formula; space group; theory; remark; result
Ca5Y3Mn3Ti5O24; P1; DFT (r2SCAN); -; unit cell volume (Z = 1) 447.6 Å³
lithium calcium hexafluoroaluminate (LiCAF); -; PET-MAD-S 1.6+D3(BJ) (machine-learned potential); -; "unit cell volume 206.2 Å³; number of formula units Z 2"
Y2Sb; Pnma; DFT (r2SCAN); -; unit cell volume (12 atoms) 343.2 Å³
B19 MoIr; Pmma; r2SCAN+SOC; -; "unit cell volume 58.90 Å³; number of atoms in the cell 4; volume per atom 14.72 Å³"
Ba2HfZrO6; P4/mmm; SevenNet-0 (machine-learned potential); -; "unit cell volume 151.2 Å³; number of formula units Z 1; volume per atom 15.12 Å³"
Ta2NbGe6; C222; RPBE; -; unit cell volume (18 atoms) 302.5 Å³
Pb3GeS4; Pm-3m; DFT (r2SCAN); -; "unit cell volume 201.7 Å³; number of formula units Z 1"
Sr2Pd5As4; Fmmm; DFT (r2SCAN); -; "unit cell volume 905.5 Å³; number of formula units Z 4"
La2Co2Ni; C2/m; DFT (r2SCAN); -; unit cell volume (20 atoms) 391.4 Å³
ordered Sn0.5Ge0.5Se1.5S0.5; Pm; optB88-vdW; -; unit cell volume (6 atoms) 145.5 Å³
Ru4Pt3; I4/mmm; DFT (r2SCAN); -; "unit cell volume 199.8 Å³; number of formula units Z 2"
CaZnF4; I41/a; vdW-DF3-opt2; -; unit cell volume (24 atoms) 307.0 Å³
ZnZr2Ti; P4/mmm; DFT (LDA); doubtful: it relaxed to a cell whose proportions differ from the given one's by over 8%; "unit cell volume 73.06 Å³; number of formula units Z 1"
RuNiCu3; I4mm; DFT (r2SCAN); -; unit cell volume (Z = 2) 117.7 Å³
RuCoSi4; R-3m; DFT (r2SCAN); -; "unit cell volume (hexagonal axes) 245.9 Å³; number of atoms in the cell 18; volume per atom 13.66 Å³"
ordered GaAs0.75P0.25; P-43m; DFT (PBE); -; "unit cell volume (8 atoms) 186.2 Å³; volume per atom 23.28 Å³"
MgCdSe2; P3m1; vdW-DF-C09; -; unit cell volume (4 atoms) 110.4 Å³
HfPt3S3Se5; Pm; r2SCAN+D3(BJ); -; unit cell volume (12 atoms) 258.3 Å³
ScAlB2N4; P3m1; DFT (PBEsol); -; "unit cell volume 71.95 Å³; number of atoms in the cell 8"
GeSiO4; Pmn21; MACE-MPA-0 (machine-learned potential); -; "unit cell volume 106.6 Å³; number of formula units Z 2"
Ga3NPSb; P1; PET-OMat-S (machine-learned potential); -; "unit cell volume (Z = 1) 118.0 Å³; volume per atom 19.66 Å³"
MoReS2Se2; Cm; PBE+D3(BJ); -; "unit cell volume 217.8 Å³; number of atoms in the cell 12; volume per atom 18.15 Å³"
HfZrN2; P4/mmm; RPBE; -; "unit cell volume 48.33 Å³; number of formula units Z 1; volume per atom 12.08 Å³"
Sc3Ir2Cu; Cmmm; MACE-MPA-0 (machine-learned potential); -; unit cell volume (Z = 2) 202.9 Å³
NaCl-type sodium bromide; -; DFT (PBEsol); -; unit cell volume (8 atoms) 208.6 Å³
Ca2YZn6; P6/mmm; DFT (r2SCAN); -; "unit cell volume 187.7 Å³; number of atoms in the cell 9; volume per atom 20.85 Å³"
V7W; R-3m; DFT (r2SCAN); -; unit cell volume (hexagonal axes, 48 atoms) 657.1 Å³
potassium chromate(VI); Pnma; DFT (r2SCAN); -; unit cell volume (Z = 4) 462.8 Å³
CaSnGe6Se8; Immm; DFT (r2SCAN); -; "unit cell volume 751.0 Å³; number of atoms in the cell 32; volume per atom 23.47 Å³"
RuOF3; Cc; hybrid DFT (HSE06); -; unit cell volume (20 atoms) 254.6 Å³
Sc2BiAlO6; R3; DFT (PBE); -; unit cell volume (hexagonal axes, Z = 3) 355.1 Å³
ilmenite-type LiNbO3; R-3; SevenNet-l3i5 (machine-learned potential); -; "unit cell volume (hexagonal axes) 350.5 Å³; number of atoms in the cell 30"